{"compound": "Mn2Pt3Ga", "space_group": "C2/m, #12", "method": "r2SCAN meta-GGA", "net magnetic moment [μB/formula unit]": 4.35}